DFT results

With r²SCAN, we obtain for Hf<sub>10</sub>Nb<sub>6</sub>C<sub>15</sub> [Im-3m] a surface energy for the energetically favored orientation and termination of 1.72 J/m² and an electron work function for the energetically most favorable surface orientation and termination of 3.58 eV.